First-principles data

With r²SCAN+rVV10, we obtain for Cs2CuScCl6 [Fm-3m] a V/N of 25.7 Å³/atom.

With DFT-r2SCAN, we obtain for cubic Y₃HgN [Pm-3m] a theoretical density of 7.28 g/cm^3, an E_coh per atom of 4.61 eV per atom and a DOS at EF of 0.25 per eV per atom.

With DFT-r2SCAN, we obtain for monoclinic Ba₂BiSbO₆ a formation energy per atom of -2.24 eV per atom.

With DFT-PBE, we obtain for orthorhombic Zn₂NBr [Pnma] (-1.2% biaxial strain parallel to (100)) a strain energy of 1.655 meV atom⁻¹ and an average in-plane stress (tensile positive) of -1.174 GPa.

Calculations on 9R elemental lithium [R-3m] with DFT (LDA) yield a ρλ figure of merit for basal-plane transport of 9.135 10⁻¹⁶ Ω m² and a ρ0λ along c of 9.438 10⁻¹⁶ Ω m².

Calculations on trigonal Tc₂H [P-31m] with time-dependent LDA yield a TDDFT principal electron energy-loss peak position of 28.8 eV.

With DFT-r2SCAN, we obtain for tetragonal Sc₂TiFeRu₄ [I4₁/amd] a theoretical density of 8.32 g/cm^3, an E_coh per atom of 5.77 eV per atom and a DOS at EF of 0.527 per eV per atom.

Calculations on tetragonal CuGaSi₂As₄ [I-42m] with DFT-r2SCAN yield a theoretical density of 4.82 g/cm^3 and an E_coh per atom of 3.62 eV per atom.

With DFT-HSE06, we obtain for hexagonal AuSiP [P6₃mc] a formation energy per atom of -0.23 eV per atom.

With DFT-PBEsol, we obtain for MgZnO2 [P-4m2] (-1% biaxial strain in the (100) plane) a calculated VBM–CBM gap of 1.92 eV. In experiments on Mg0.5Zn0.5O (alloy), the band gap is 4.5 eV (film).

Calculations on trigonal WSiC₂ [P3m1] (cell parameters taken from WAlC₂) with DFT-r2SCAN yield an avg. NN distance rNN of 1.964 Å and a Si-site bond length averaged over the 4 nearest neighbours of 1.966 Å.

Calculations on monoclinic Na₂MnGeO₄ [Pc] with r²SCAN+U yield a V/N of 13.9 Å³/atom.